Computed values

Within DFT (r2SCAN), Hf3V3BeGe2 [P-62m, hexagonal] (partner: sapphire(0001)) is found to have a W_adh with a sapphire (0001) substrate from r²SCAN of 1.38 J m⁻², a wetting ratio Wa/Wc on α-Al₂O₃(0001) from the r2SCAN meta-GGA of 0.29 and an interfacial energy with sapphire(0001) (r2SCAN) of 2.86 J m⁻².